Calculated properties

crystal, space group, method, result, measured
LiNbO3-type zinc metatitanate (ZnTiO3), -, r²SCAN, mean atomic volume Vat (T = 300 K) 10.37 Å³/atom; density at room temperature 5.17 g cm⁻³; B_static 192 GPa; bulk modulus K at T = 0 K 186 GPa; bulk modulus K at room temperature 182 GPa; Cp at room temperature 98.0 J/(mol K), ZnTiO3 (R-3): density = 5.16 g/cm³
Au3Ac3As4, "I-43d, no. 220", "r2SCAN, quasi-harmonic to first order, at constant pressure, with the electrons' part, if any", r2SCAN isobaric heat capacity at room temperature 254 J/(mol K), -